First-principles data

RhMo2Te4 in P-1 was studied in HSE06+D3, where its unit cell volume equals 320.0 Å³ and its number of atoms in the cell equals 14.
TaCu5 in P4/mmm was studied in HSE06, where its unit cell volume (6 atoms) equals 78.37 Å³.
ZnAuAg3 in Cm was studied in PET-MAD-S 1.6 (machine-learned potential), where its unit-cell volume equals 503.7 Å³, its number of formula units Z equals 6 and its volume per atom equals 16.79 Å³.
Within r²SCAN+rVV10, LaAlSiS5 in P21/c is found to have a unit cell volume of 687.4 Å³ and a number of atoms in the cell of 32.
Within r2SCAN, Li2CaCu2As2 in R-3m is found to have a unit cell volume (hexagonal axes) of 352.0 Å³ and a number of formula units Z of 3.
Within RPBE, Ti2GaN in P63/mmc is found to have a cell volume (8 atoms) of 107.2 Å³.
LiBe2CdGe in P4/nmm was studied in PET-OMAD-S (machine-learned potential), where its volume of the conventional unit cell (Z = 2) equals 152.8 Å³.
Within r²SCAN+rVV10, AgCu2SbS4 in I-42m is found to have a volume of the unit cell (Z = 2) of 328.5 Å³ and a volume per atom of 20.53 Å³.
LiNbO3-type ZnSnO3 in R3c was studied in vdW-DF, where its volume of the conventional unit cell (hexagonal axes, Z = 6) equals 366.3 Å³.
ordered PbTe0.75Se0.25 in Pm-3m was studied in LDA, where its volume of the unit cell equals 246.7 Å³, its number of atoms in the cell equals 8 and its volume per atom equals 30.84 Å³.
NaKTe in P-62m was studied in N12, where its cell volume V (9 atoms) equals 327.1 Å³.
Within HSE06+D3(BJ), beta-HfNBr is found to have a unit cell volume (hexagonal axes, Z = 6) of 319.5 Å³ and a volume per atom of 17.75 Å³.